Crystal; Space group; Functional; V/N [Å³ per atom]
orthorhombic Ag2Na4Br3Cl3; Amm2; AM05; 24.1